DFT results

With DFT-LDA, we obtain for Al3 Nb1 Pt2 (space group Pmc2$_{1}$, #26) a volume of the conventional unit cell of 180.0 Å³, a number of atoms in the cell of 12 and a volume per atom of 15.00 Å³.

With r²SCAN+D3(BJ)-ATM, we obtain for NbTa3CN3 (space group P3m1) a volume of the conventional unit cell (Z = 1) of 87.10 Å³ and a volume per atom of 10.89 Å³.

With r2SCAN meta-GGA, we obtain for Cu1 S3 Sn1 Y1 (space group Cmcm, #63) a volume of the conventional unit cell of 509.3 Å³ and a number of atoms in the cell of 24.

Calculations on O2 Pd1 Ti1 (space group I-4, #82) with r²SCAN+U yield a volume of the conventional unit cell of 362.2 Å³, a number of atoms in the cell of 32 and a volume per atom of 11.32 Å³.

With MS2, we obtain for wurtzite AlAs (space group P63mc) a volume of the conventional unit cell of 91.90 Å³ and a number of formula units Z of 2.

Calculations on Hg1 Na2 O2 (space group I4/mmm, #139) with DFT (PBEsol) yield a volume of the conventional unit cell of 154.6 Å³, a number of formula units Z of 2 and a volume per atom of 15.46 Å³.

Calculations on Cl3 F1 Rb2 V1 (space group Immm, #71) with r²SCAN+D3(BJ)-ATM (remark: not the ground state) yield a volume of the conventional unit cell of 347.0 Å³, a number of formula units Z of 2 and a volume per atom of 24.79 Å³.

With r2SCAN meta-GGA, we obtain for Al3 Zn1 (space group Pm-3m, #221) a volume of the conventional unit cell of 62.72 Å³, a number of formula units Z of 1 and a volume per atom of 15.68 Å³.

Calculations on B2 FeRh with r2SCAN meta-GGA yield a volume of the conventional unit cell (2 atoms) of 26.76 Å³ and a volume per atom of 13.38 Å³.

Calculations on rutile (TiO$_{2}$) with r2SCAN meta-GGA yield a volume of the conventional unit cell of 62.42 Å³ and a number of formula units Z of 2.

Calculations on As1 Bi1 Li2 O6 (space group P4/m, #83) with r2SCAN meta-GGA yield a volume of the conventional unit cell of 109.1 Å³, a number of atoms in the cell of 10 and a volume per atom of 10.91 Å³.

Calculations on Mg8 S5 Se3 (space group P3m1, #156) with PET-OMat-S (machine-learned potential) yield a volume of the conventional unit cell (16 atoms) of 391.9 Å³.

With r2SCAN meta-GGA, we obtain for Ba1 O6 Ru2 Sr1 (space group I-42m, #121) a volume of the conventional unit cell of 251.3 Å³ and a number of formula units Z of 2.

Calculations on C1 Sn1 Sr1 (space group P4/nmm, #129) with r²SCAN+rVV10 yield a volume of the conventional unit cell of 137.4 Å³ and a number of formula units Z of 2.

Calculations on InB2N3 (space group P3m1) with PW91 yield a volume of the conventional unit cell of 108.2 Å³, a number of atoms in the cell of 12 and a volume per atom of 9.016 Å³.

With r²SCAN+rVV10, we obtain for Be1 H5 K3 (space group Pnma, #62) a volume of the conventional unit cell of 585.4 Å³ and a number of formula units Z of 4.